Ta4Sr3KO12 (#187) was studied in r2SCAN meta-GGA, where its transmittance of daylight through a film 10 nm thick equals 81 %, its plasmonic quality −ε1/ε2 at 633 nm equals 0.00, its reflectance at 633 nm equals 13 %, its contrast of the reflectance between polarisations at 633 nm equals 19 points, its mean ε2 of the transitions between bands from 800 to 2500 nm equals 4.5 and its mean absorption of a small sphere in water from 700 to 1350 nm equals 8.9 μm² per μm³.